Computed values

* ordered CrAs0.25P0.75 (space group Pmm2): r²SCAN maximum ρλ over the transport axes 49.5 ×10⁻¹⁶ Ω m²
* InGaAlVAs4 (space group Pm), +0.8% uniaxial strain parallel to [100]: HSE06 calculated band-gap energy 1.17 eV
* LaRuGe (space group P6_3/mmc): HSE06 (remark: doubtful: it includes the strain energy of another functional's geometry) E_form -0.63 eV/atom
* Ca2Ir4AlGe3 (space group P-4m2): r²SCAN Ca 3d partial density of states at the Fermi level per eV per Ca atom 0.26, Ir 5d partial density of states at the Fermi level per eV per Ir atom 0.37, Al 3p partial density of states at the Fermi level per eV per Al atom 0.33, Ge 4s partial density of states at the Fermi level per eV per Ge atom 0.058, Ge 4p partial density of states at the Fermi level per eV per Ge atom 0.27
* NiCo2IrSe8 (space group P2/m): r²SCAN 3d-projected electron count per Ni site in the occupied bands 8.6, nickel 3d band centre (filled states only, Fermi level at zero) -2.75 eV, 3d-projected electron count per Co site in the occupied bands 7.8, cobalt 3d band centre (filled states only, Fermi level at zero) -1.90 eV, 5d-projected electron count per Ir site in the occupied bands 7.7, iridium 5d band centre (filled states only, Fermi level at zero) -3.59 eV
* amorphous ZnO-doped In2O3 (11.3 mol% ZnO): r²SCAN (remark: a learned potential made the glass) static dielectric constant ε0 16.040
* AgCd2AlO4 (space group I-42m), V_Al: r2SCAN with HSE06 band edges no. of unpaired electrons for defect charge +2 1, no. of unpaired electrons for defect charge +1 2, no. of unpaired electrons for defect charge 0 1
* Y7Co4InGe12 (space group P4/m): r²SCAN electronic DOS at the Fermi energy 0.43 per eV per atom